Computed values

Calculations on nitrogen substituting for oxygen (N_O) in Er₂Ge₂O₇ (erbium pyrogermanate) (P4₁2₁2, no. 92) (site 8b at 0.06 0.66 0.18, in the growth that favours it most) with r2SCAN with HSE06 band edges yield an E_f(q = 0, EF = E_VBM) of 3.36 eV and an E_f(q = -1, EF = E_VBM) of 5.88 eV. With DFT (r2SCAN), we obtain for Sr2ZnGa7 (P-4m2) (remark: metallic, and in good metals electrons carry most of the heat) a K/G of 2.12, a longitudinal speed of sound of 4.03 km/s, a transverse elastic wave velocity vt of 2.17 km/s, a mean sound velocity vm of 2.42 km/s, a Debye characteristic temperature of 263 K and a κ_min of 0.62 W/m-K. With MACE-MPA-0 (machine-learned potential), we obtain for Ba₂CoCuN (P4/mmm, no. 123) (remark: without LO-TO splitting) a highest phonon wavenumber at q = 0 (without LO–TO splitting) of 615 1/cm. With r2SCAN+U, we obtain for Zn2MnF6 (R3) a ΘCW of -1.5 K.